Crystal & Space group & System & Theory & Remark & Result & observed \\
\hline
Sc-Pd-Au compound Sc$_{2}$Pd$_{4}$Au$_{3}$ & C2/m, no. 12 & - & DFT-r2SCAN & - & total DOS at the Fermi energy calculated with SOC 0.47 per eV per atom & - \\
SrCo2GaN & Cmcm & - & DFT-r2SCAN & - & DOS(E$_{F}$) 0.58 per eV per atom & - \\
ordered ZnTe$_{0.2}$Se$_{0.8}$ & P3m1, no. 156 & - & r2SCAN+rVV10 & - & incompressibility 63 GPa & - \\
IrGa on a N-terminated diamond (001) substrate & - & - & DFT-r2SCAN & - & energy per unit interface area 3.17 J/m² & - \\
MnSiF$_{6}$ & R$\bar{3}$, no. 148 & - & r2SCAN+U & - & shear modulus μ 28.7 GPa; Young's modulus (Y) 63.4 GPa; Poisson coefficient 0.11; theoretical density 3.43 g/cc; B 22.7 GPa; universal anisotropy index A^U 4.4 & - \\
CsOH·3H$_{2}$O & P2$_{1}$/c, no. 14 & (1 0 0) surface plane, outermost layer Cs, subsurface O, from the bulk band edges & DFT-HSE06 & - & surface IP 6.58 eV & - \\
L12 TaRh3 & Pm-3m & - & DFT-r2SCAN & - & superconducting transition temperature for μ* = 0.10 0.00 K; superconducting transition temperature for μ* = 0.16 0.00 K & - \\
potassium silver telluride K$_{2}$Ag$_{2}$Te$_{3}$ & Cmcm, no. 63 & - & r2SCAN+rVV10 & - & real part ε$_{1}$ of the complex permittivity for 633 nm light 7.8; ε$_{2}$ at 633 nm 2.4 & - \\
potassium calcium molybdenum fluoride KCaMoF$_{6}$ & P$\bar{3}$1c, no. 163 & - & r2SCAN+U & - & magnetization M 0.33 μ_B/atom & - \\
amorphous germanium-antimony-tellurium-sulfur (5 at.% Ge, 18 at.% Sb, 19 at.% Te and 58 at.% S) & - & - & r2SCAN+rVV10 & a learned potential made the glass; its conductivities tend to be high & Cahill–Pohl κ$_{min}$ at room temperature 0.30 W/m·K; high-T Cahill-Watson-Pohl minimum thermal conductivity 0.30 W/m·K; P-wave velocity V$_{P}$ 2.46 km/s; transverse elastic wave velocity 1.33 km/s & - \\
Y5Zn3 & P4/mmm & - & DFT-r2SCAN & - & ρ × λ (worst axis) 55.8 ×10⁻¹⁶ Ω m² & - \\
Ba-Mg-Pd compound BaMg$_{11}$Pd & C2/m, no. 12 & - & DFT-r2SCAN & - & absorptive part of the interband relative permittivity at 3 eV 5.7; absorptive part of the interband relative permittivity at 5 eV 1.6 & - \\
La2AlGe & Amm2 & - & MACE-MPA-0 (machine-learned potential) & - & frequency of the lowest Γ-point optical mode (negative values denote imaginary frequencies) 68.87 cm⁻¹ & - \\
La-Ir-Al compound LaIrAl & Pnma, no. 62 & - & DFT-r2SCAN & - & DOS(E$_{F}$) 0.57 per eV per atom & - \\
sulvanite (Cu$_{3}$VS$_{4}$) & - & - & vdW-DF2 & - & formation energy from the elements -0.66 eV atom⁻¹ & - \\
KCl (100)/CsF (100) interface & - & - & r2SCAN+rVV10 with HSE06 band edges & - & valence band step from the substrate to the film 1.59 eV; conduction band step from the substrate to the film 0.843 eV & - \\
PuS & Pm-3m & - & DFT-PBEsol & - & formation energy from the elements -1.74 eV atom⁻¹ & PuS (Fm-3m): formation enthalpy -105 kcal/mol, or -2.2766 eV/atom (298 K) \\
BiAtCl$_{2}$ & C2/m, no. 12 & - & r2SCAN+rVV10 & - & electron mass in a direction 11° away from the perpendicular to the b–c plane 0.39 m_e; electron effective mass along the b axis 0.46 m_e; electron effective mass at 11° from the c axis 1.5 m_e & - \\
Sc-Pt-In compound Sc$_{3}$Pt$_{2}$In & P4/mmm, no. 123 & - & DFT-r2SCAN & - & stiffness matrix element C$_{11}$ 154 GPa; stiffness matrix element C$_{12}$ 87.3 GPa; stiffness matrix element C$_{13}$ 90.8 GPa; stiffness matrix element C$_{33}$ 120 GPa; stiffness matrix element C$_{44}$ 56.5 GPa; stiffness matrix element C$_{66}$ 51.5 GPa & - \\
C$_{9}$H$_{9}$N$_{3}$O$_{2}$S$_{2}$ & P$\bar{1}$, no. 2 & - & r2SCAN+rVV10 & - & volume per atom 10.2 A^3/atom & - \\
Cs$_{4}$Os$_{2}$O$_{3}$Br$_{9}$ & I4/mmm, no. 139 & - & r2SCAN+rVV10 & - & theoretical density 4.86 g/cc; formation energy with respect to competing phases 28 meV per atom; cohesion energy 3.57 eV atom⁻¹ & - \\
Mo-Ni-Zn compound MoNi$_{3}$Zn$_{2}$ & P4/mmm, no. 123 & - & DFT-r2SCAN & - & resistivity ρ at 300 K 14.2 μΩ-cm & - \\
Mn$_{2}$Si$_{2}$O$_{7}$ & Cmcm, no. 63 & - & r2SCAN+U & - & E_above_hull 92 meV per atom; theoretical density 3.47 g/cc & - \\
barium yttrium gallium telluride Ba$_{2}$YGaTe$_{5}$ & Cmc2$_{1}$, no. 36 & 300 K & r2SCAN+rVV10 & - & median group velocity v$_{g}$ of the heat carriers in the direction of maximum thermal conductivity 1.2 km/s; median lifetime of the phonons responsible for heat conduction along the easiest heat-flow direction 12 ps & - \\
Fe-Co-Rh compound Fe$_{5}$CoRh$_{2}$ & I4/mmm, no. 139 & (001) in-plane biaxial strain of -0.75% & DFT-PBEsol & - & near-Fermi-level density of states (DOS, window half-width ≈ 0.2 eV) 0.683 states/eV per atom; spin polarization ratio near the Fermi energy -51.74 %; largest local spin magnetic moment μ$_{spin}$ 2.879 μB; strain energy 1.318 meV per atom; average in-plane stress (tensile positive) -2.103 GPa & - \\
BaCuAsS$_{3}$ & Pbam, no. 55 & - & DFT-r2SCAN & - & E_above_hull 0.0 meV per atom; cohesion energy 3.98 eV atom⁻¹; theoretical density 4.15 g/cc & - \\
cesium titanium selenide Cs$_{2}$TiSe$_{3}$ & Cmcm, no. 63 & - & r2SCAN+rVV10 & - & E_above_hull 0.0 meV per atom; cohesion energy 3.95 eV atom⁻¹; theoretical density 4.44 g/cc & - \\
Li₂Sr₂UTe₅ & C2/m & - & r2SCAN+rVV10 & - & minimum lithium–tellurium bond distance d$_{min}$ 2.69 Å; minimum uranium–tellurium bond distance d$_{min}$ 3.01 Å; minimum strontium–tellurium bond distance d$_{min}$ 3.33 Å & - \\
Sm(OH)$_{2}$Cl & Pnma, no. 62 & - & DFT-r2SCAN & - & high-frequency relative permittivity 3.35; ionic dielectric constant 6.78; refraction index 1.83; optical anisotropy Δn 0.045; reflectance in the transparent region below the gap 0.086; high-frequency polarizability α$_{∞}$ 7.80 Å³ per formula unit & - \\
Ba$_{2}$OSe & Pmn2$_{1}$, no. 31 & missing oxygen atom (v$_{\mathrm{O}}$) & DFT-HSE06 & further charges may be stable & (+/2+) thermodynamic transition level above the valence band edge 1.31 eV; (+/2+) thermodynamic transition level below the conduction band edge 1.59 eV; (0/+) thermodynamic transition level above the valence band edge 2.39 eV; (0/+) thermodynamic transition level below the conduction band edge 0.51 eV & - \\
B19 WIr & Pmma, no. 51 & - & DFT-r2SCAN & - & first moment of the normalized tungsten partial phonon density of states 146 cm⁻¹; first moment of the normalized iridium partial phonon density of states 151 cm⁻¹ & - \\
potassium neptunium vanadium oxide KNpV$_{2}$O$_{8}$ & C2/m, no. 12 & - & DFT-r2SCAN & - & electron effective mass along the a axis 1.2 m_e; electron effective mass along the b axis 1.3 m_e & - \\